First-principles data

Mg8Pt4B (Fd-3m) by DFT (r2SCAN) (remark: without LO-TO splitting) -> ω_max(Γ) 505 1/cm
KTlTeSe4 (Cm, #8) by DFT-PBEsol -> lowest q = 0 optical phonon frequency ν_opt (minus sign if imaginary) 35.52 1/cm
gamma-gallium monoselenide (R3m, #160) by HSE06 + spin-orbit coupling -> undoped Seebeck coefficient α at 900 K (scattering rate ∝ DOS) 190 uV/K
La2Ni2O5 (C2/c, #15) by r2SCAN+U -> E_form -2.55 eV per atom
P3121 Te(10-10) on I-42d CdSnAs2(110) by r2SCAN+rVV10 -> ideal work of separation (W_sep) 0.53 J/m^2, shortest film–substrate distance 2.56 Å, interfacial dipole shift -0.32 eV
chalcopyrite-type zinc germanium diphosphide, gap: own, wavelength: 589, thickness: 500 by r2SCAN with independent particles and r2SCAN's gap -> spread in the absorption edge across light polarizations 0.07 eV, α at λ = 589 nm 2.18 per μm, maximum theoretical power conversion efficiency (PCE) of a solar absorber layer 500 nm thick 15.9 %, electronic contribution to the relative permittivity at the independent-particle level 10.82; vs experiment: electronic permittivity = 10.07 (chalcopyrite)
amorphous Ta18.5Nb7.1La4.2O70.2 by r2SCAN+rVV10 (remark: a learned potential made the glass; this method failed its lab check; its conductivities tend to be low) -> 100 K thermal conductivity by the Allen-Feldman (AF) method 0.358 W m-1 K-1, 150 K thermal conductivity by the Allen-Feldman (AF) method 0.481 W m-1 K-1, 200 K thermal conductivity by the Allen-Feldman (AF) method 0.570 W m-1 K-1, 250 K thermal conductivity by the Allen-Feldman (AF) method 0.635 W m-1 K-1, 400 K thermal conductivity by the Allen-Feldman (AF) method 0.745 W m-1 K-1, 500 K thermal conductivity by the Allen-Feldman (AF) method 0.782 W m-1 K-1
KSb (P21/c), interstitial H, in the growth that favours it most by r2SCAN+rVV10 with HSE06 band edges -> formation energy for EF in the middle of the band gap 1.49 eV
Sc5FeZn4 (P4/mmm), (110) surface, 6.8 Å film by DFT (r2SCAN) -> theoretical energy gap 0.00 eV
monoclinic aluminum orthoniobate, vacant Al site by r2SCAN with HSE06 band edges (remark: further charges may be stable) -> zero-phonon energy for electron capture at a centre of charge -2 2.36 eV, lattice relaxation energy for electron capture by the -2 charge state 1.13 eV, ⟨ħω⟩ (e⁻ capture, initial q = -2) 65 meV, HR factor S, lower limit (e⁻ capture, charge state -2) 17.5, classical barrier for nonradiative electron capture in the -2 charge state 0.34 eV, emission peak energy for radiative electron capture in charge state -2 1.23 eV
BaMgSi (P4/nmm) by DFT (r2SCAN) -> incompressibility 36 GPa
Ta2NbRe2 (I4/mmm, #139), (105) face by DFT (r2SCAN) -> E_surf 3.11 J/m^2
ZrPdSn (F-43m, #216) by hybrid DFT (HSE06) -> lowest q = 0 optical phonon frequency ν_opt (minus sign if imaginary) 177.6 1/cm
Y3Ag (P4/mmm, #123) by DFT (r2SCAN) -> electronic DOS at the Fermi energy 0.88 per eV per atom
Sc2PdAuGa4 (Amm2, #38) by DFT (r2SCAN) -> theoretical band gap with SOC 0.00 eV
CaPd2Sn (C2/m, #12) by DFT (r2SCAN) -> N(E) within ~0.4 eV of EF 0.467 states/eV per atom
CsCrW2O8 (P-3m1, #164) by r2SCAN+U -> asymptotic Curie temperature -11 K
COS (carbonyl sulphide) (R3m, #160), P = 2 GPa by HSE06+D3 -> theoretical smallest direct gap 6.013 eV
CsLiAu2 (I-42d, #122) by hybrid DFT (HSE06) -> theoretical smallest direct band-gap energy Eg,dir 2.07 eV, theoretical band gap with SOC 1.77 eV
ZrRuIr2 (P4/mmm) by optB88-vdW -> lowest q = 0 optical phonon frequency ν_opt (minus sign if imaginary) 123.6 1/cm
wurtz-kesterite Li2CoSnS4, (011) face, outermost layer 0.5 Li (out of LiS), subsurface S, from the bulk band edges by DFT (r2SCAN) -> surface ionization potential (IP) 5.70 eV
Ni2Fe3 (Immm, #71) by DFT (r2SCAN) (remark: doubtful: it relaxed to a cell whose proportions differ from the given one's by over 8%) -> vL (polycrystal) 5.674 km/s, transverse sound velocity vt of the polycrystalline aggregate 2.751 km/s, Debye temperature ΘD from the average sound velocity 408.5 K
PtCd2Ag2 (Cm, #8) by DFT (r2SCAN) -> E_form -0.16 eV per atom
InGa3As4 (P-43m) by r2SCAN+rVV10 -> F_vib(50 K) 31 meV per atom, F_vib(100 K) 27 meV per atom, F_vib(200 K) 8 meV per atom, F_vib(298 K) -22 meV per atom, F_vib(600 K) -157 meV per atom, F_vib(1000 K) -395 meV per atom